Computed values

## ScTi/amorphous ZrO2 interface
r2SCAN with HSE06 band edges results
remark: a learned potential made the glass; doubtful
p-type barrier height: 4.253 eV

## crystalline HfAlN2/amorphous HfO2 interface, with 4.5 interfacial O atoms per nm²
r2SCAN with HSE06 band edges results
remark: a learned potential made the glass; doubtful
p-type barrier height: 4.379 eV

## Al3Ta on amorphous Al2O3
r2SCAN with HSE06 band edges results
remark: a learned potential made the glass; doubtful
p-type barrier height: 4.69 eV

## film of amorphous Zr0.7La0.3O1.85 on 4H-SiC
r2SCAN with hybrid band edges results
remark: a learned potential made the glass
valence band offset (VBO, barrier for holes from 4H-SiC into Zr0.7La0.3O1.85): 2.41 eV

## Cd3Nb/amorphous SiO2 interface
r2SCAN with HSE06 band edges results
remark: a learned potential made the glass; doubtful
p-type barrier height: 5.41 eV

## film of amorphous BeZrO3 on GaN
r2SCAN with hybrid band edges results
remark: a learned potential made the glass
valence band offset (VBO, barrier for holes from GaN into BeZrO3): 1.187 eV

## Ti3Mo on amorphous ZrO2
r2SCAN with HSE06 band edges results
remark: a learned potential made the glass; doubtful
p-type barrier height: 4.136 eV

## crystalline V3MoN4/amorphous HfO2 interface, with 4.5 interfacial O atoms per nm²
r2SCAN with HSE06 band edges results
remark: a learned potential made the glass; doubtful
p-type barrier height: 2.832 eV